Computed values

Compound; Functional; ν of the strongest IR band [cm^-1]; Integrated intensity of the strongest infrared absorption band [km/mol]; Total infrared intensity [km/mol]; Highest polar LO phonon frequency [cm^-1]
PbSb2O6-type strontium metaantimonate; r2SCAN; 517; 2193; 5282; 693